[r2SCAN] SnGaO2 (space group R-3m, rhombohedral): conventional cell volume (hexagonal axes, Z = 3) = 159.1 Å³
[PET-MAD-S 1.6 (machine-learned potential)] ZnThLa (space group Ima2, orthorhombic) (remark: doubtful: it relaxed to a cell whose proportions differ from the given one's by over 8%): volume of the conventional unit cell = 333.9 Å³, number of formula units Z = 4
[r2SCAN] ErMn2Si2 (space group I4/mmm): unit cell volume (Z = 2) = 155.3 Å³, volume per atom = 15.53 Å³
[r2SCAN] NiBe4Zn (space group F-43m): volume of the unit cell = 212.6 Å³, number of formula units Z = 4
[r2SCAN] SnPtSrGe2 (space group I4mm, tetragonal): conventional cell volume (10 atoms) = 225.6 Å³, volume per atom = 22.56 Å³
[rev-vdW-DF2] body-centered cubic K: unit cell volume = 140.6 Å³, number of atoms in the cell = 2
[r2SCAN] Rh3Ti2Zr (space group P4/mmm, tetragonal): unit cell volume (Z = 1) = 94.08 Å³, volume per atom = 15.68 Å³
[rVV10] oxammite (C2H10N2O5): unit-cell volume (Z = 2) = 307.3 Å³
[PET-MAD-S 1.6 (machine-learned potential)] Al2La2Te (space group R-3m, rhombohedral): unit cell volume (hexagonal axes) = 437.9 Å³, number of atoms in the cell = 15, volume per atom = 29.19 Å³
[HSE06] HgLi2Br4 (space group Fmm2, orthorhombic): unit cell volume (28 atoms) = 849.2 Å³
[PBEsol] LiIrO2 (space group R-3m): volume of the conventional unit cell (hexagonal axes, Z = 3) = 117.1 Å³
[MACE-MPA-0 (machine-learned potential)] CsCl-type AlFe: cell volume V (Z = 1) = 23.33 Å³
[r2SCAN] Hf2Ba2Ge3O12 (space group I4_1/acd, tetragonal): unit cell volume = 2222 Å³, number of atoms in the cell = 152
[r2SCAN] PdAu (space group Fd-3m): volume of the conventional unit cell = 519.9 Å³, number of formula units Z = 16
[r2SCAN] BiK3O4 (space group P2/c, monoclinic): cell volume = 276.3 Å³, number of atoms in the cell = 16
[optB88-vdW] Sb2Se2Te (space group R3m, rhombohedral): unit cell volume (hexagonal axes) = 455.8 Å³, number of formula units Z = 3
[r2SCAN] Na3Fe2Co10As36 (space group P-3): unit-cell volume (Z = 1) = 843.5 Å³, volume per atom = 16.54 Å³
[PET-MAD-S 1.6 (machine-learned potential)] In2NaI3 (space group Immm, orthorhombic): cell volume (12 atoms) = 470.1 Å³, volume per atom = 39.17 Å³
[PET-MAD-S 1.6 (machine-learned potential)] Pd2ScMg (space group Cmmm, orthorhombic): volume of the conventional unit cell = 272.0 Å³, number of atoms in the cell = 16
[r2SCAN] WNbKO6 (space group Ima2, orthorhombic): conventional cell volume = 568.8 Å³, number of atoms in the cell = 36
[r2SCAN+D4] C15 Al2Sc (space group Fd-3m, cubic): unit-cell volume (24 atoms) = 427.4 Å³
[SG4] zircon-type VYO4: unit cell volume = 316.1 Å³, number of atoms in the cell = 24, volume per atom = 13.17 Å³
[PBEsol] CsAcSeS (space group P2/m): unit cell volume (Z = 2) = 285.4 Å³
[PBE] zinc-blende SiGe: unit cell volume = 179.7 Å³, number of formula units Z = 4
[r2SCAN] D019 Co3Ti: unit cell volume (8 atoms) = 93.12 Å³, volume per atom = 11.64 Å³
[HSE06] Ga2Au3AgTi2 (space group P4mm, tetragonal): volume of the conventional unit cell = 136.4 Å³, number of formula units Z = 1
[SevenNet-l3i5 (machine-learned potential)] orthorhombic ZrCaO3 (space group Pnma, orthorhombic): conventional cell volume (20 atoms) = 266.5 Å³
[r2SCAN] ZrAl3 (space group P4/mmm, tetragonal): cell volume (4 atoms) = 71.05 Å³
[r2SCAN] AlMn (space group C2/m, monoclinic): unit-cell volume = 392.0 Å³, number of formula units Z = 14
[vdW-DF-cx] 2H-WTe2: unit-cell volume (6 atoms) = 152.4 Å³, volume per atom = 25.40 Å³
[r2SCAN+D4] BCl4Br (space group Cm, monoclinic): conventional cell volume = 359.3 Å³, number of formula units Z = 2
[r2SCAN] Y5Cl (space group P-3m1): cell volume (6 atoms) = 181.8 Å³, volume per atom = 30.30 Å³